Calculated properties

Task: estimate the r2SCAN+rVV10 result for Cs$_2$CaP$_2$O$_6$ (R$\bar{3}$m).
Answer: unit cell volume (hexagonal axes, Z = 3) 532.6 Å³

Q: What does GGA-PBE give for CeSnO$_4$ (I4$_1$/amd)?
A: The unit cell volume is 371.7 Å³ and the number of formula units Z is 4.

Task: estimate the LDA result for Rh$_3$P$_3$I$_5$F (P31m).
Answer: cell volume (Z = 1) 279.3 Å³ and volume per atom 23.28 Å³

Task: estimate the GGA-PBEsol result for post-perovskite calcium iridate.
Answer: unit cell volume 222.6 Å³, number of formula units Z 4 and volume per atom 11.13 Å³

Q: What does PET-OMat-S (machine-learned potential) give for CSi$_5$ (I$\bar{4}$m2)?
A: The volume of the unit cell is 199.9 Å³ and the number of atoms in the cell is 12.

Q: What does HSE06 give for RbCsZn$_2$As$_2$ (P$\bar{3}$m1)?
A: The unit cell volume is 180.5 Å³ and the number of formula units Z is 1.

Q: What does r2SCAN+D3(BJ)+SOC give for C6H4BCl3N2S (C2/m)?
A: The unit-cell volume (68 atoms) is 949.5 Å³ and the volume per atom is 13.96 Å³.

Q: What does r2SCAN+rVV10 give for ordered Ba$_{0.5}$Ca$_{0.5}$InI$_3$ (R3)?
A: The unit cell volume (hexagonal axes, 30 atoms) is 1382 Å³ and the volume per atom is 46.05 Å³.

Task: estimate the GGA-PBEsol result for Rb$_4$GeO$_4$ (P$\bar{1}$).
Answer: volume of the conventional unit cell 375.8 Å³ and number of formula units Z 2

Task: estimate the r2SCAN+rVV10 result for In3NbS6 (R-3m).
Answer: conventional cell volume (hexagonal axes) 649.5 Å³ and number of atoms in the cell 30

Q: What does r²SCAN give for La4InSnGe4 (P4/m)?
A: The volume of the conventional unit cell (10 atoms) is 265.6 Å³.

Q: What does Stillinger-Weber (force field) give for CdHgZnSe$_3$ (Cm)?
A: The unit cell volume is 313.0 Å³, the number of formula units Z is 2 and the volume per atom is 26.08 Å³.

Task: estimate the GGA-PBEsol result for ordered Sn$_{0.3125}$Ge$_{0.6875}$ (P3m1).
Answer: volume of the conventional unit cell (16 atoms) 421.3 Å³

Q: What does HSE06 give for NaCuTe (P4/nmm)?
A: The cell volume is 137.6 Å³ and the number of formula units Z is 2.

Task: estimate the GGA-PBE result for Ga2AlPAs2 (P3m1).
Answer: unit cell volume (Z = 1) 136.1 Å³

Q: What does r²SCAN give for RuCrCN (P6$_3$mc)?
A: The unit cell volume is 73.41 Å³ and the number of atoms in the cell is 8.